rhombohedral magnesium tin germanide Mg4SnGe [#166]
functional: DFT (r2SCAN)
B/G: 1.22
longitudinal speed of sound: 5.58 km s⁻¹
transverse sound velocity: 3.49 km s⁻¹
Debye velocity: 3.85 km s⁻¹
Debye temperature (Θ_D): 399 K
minimum lattice thermal conductivity: 0.85 W m⁻¹ K⁻¹

tetragonal Ag4Zn3Al intermetallic [#139]
functional: DFT (r2SCAN)
⟨q_Bader⟩(Ag): -0.45 e
⟨q_Bader⟩(Zn): 0.24 e
⟨q_Bader⟩(Al): 1.09 e

(001)-oriented monoclinic Ag2Ga2Te3S surface [#5], outermost layer Ag, subsurface Te, from the bulk band edges
functional: r2SCAN+rVV10
VBM depth below vacuum: 5.14 eV

orthorhombic ZrRh intermetallic [#63]
functional: DFT (r2SCAN)
⟨V_Bader⟩(Zr): 13.6 Å3
⟨V_Bader⟩(Rh): 22.5 Å3